{"compound": "Sr2Pt6GaB", "space_group": "R-3m", "method": "r²SCAN", "Pt 5d electron count per atom (filled states)": 9.1, "occupied Pt 5d band centre relative to E_F [eV]": -3.01, "Ga 4s electron count per atom (filled states)": 1.3, "occupied Ga 4s band centre relative to E_F [eV]": -7.13, "Ga 4p electron count per atom (filled states)": 2.4, "occupied Ga 4p band centre relative to E_F [eV]": -3.34}
{"compound": "barium yttrium zinc oxide (BaY₂ZnO₅)", "space_group": "#62", "system": "(001) facet, outermost layer BaO, subsurface Y", "method": "r²SCAN", "surface relaxation Δz of the outer Ba atoms (relative to the slab center, outward positive) [Å]": -0.07, "surface relaxation Δz of the outer O atoms (relative to the slab center, outward positive) [Å]": -0.04}
{"compound": "palladium boride (Pd₂B)", "space_group": "#12", "system": "same cell size and shape as Ni₂B", "method": "HSEsol", "DOS within ~0.2 eV of E_F [states/eV per atom]": 0.181}
{"compound": "mercury chromium fluoride (Hg₂CrF₂)", "space_group": "#127", "method": "r2SCAN+rVV10", "magnitude of the spin contribution to the chromium magnetic moment in the presence of SOC [μ_B]": 2.96}
{"compound": "GaBP2", "space_group": "Cm", "method": "HSE", "calculated bandgap [eV]": 1.31}
{"compound": "BaCa₂Rh intermetallic", "space_group": "#63", "method": "r²SCAN", "mean atoms-in-molecules (AIM) basin volume for Ba [Å^3]": 37.2, "mean atoms-in-molecules (AIM) basin volume for Ca [Å^3]": 25.6, "mean atoms-in-molecules (AIM) basin volume for Rh [Å^3]": 48.4}
{"compound": "K₂Sn(OH)₆", "space_group": "#148", "method": "r²SCAN", "O–H nearest-neighbor distance [Å]": 0.98, "Sn–O nearest-neighbor distance [Å]": 2.07, "K–O nearest-neighbor distance [Å]": 2.77}
{"compound": "calcium iridium arsenide (CaIrAs)", "space_group": "#187", "method": "LDA", "DOS within ~0.2 eV of E_F [states/eV per atom]": 0.635, "mean Fermi velocity ⟨v_F⟩ [10⁵ m/s]": 5.118}